First-principles data

According to a photovoltaic cell's simulation (drift-diffusion, with G0W0's gap and AMSET on r2SCAN's bands), ordered ZnSe₀.₂S₀.₈ (space group P3m1, trigonal) (light: 450, lifetime: 1, gap: G0W0, bands: semilocal) has a cell efficiency under the laser at 450 nm of 0.00 %.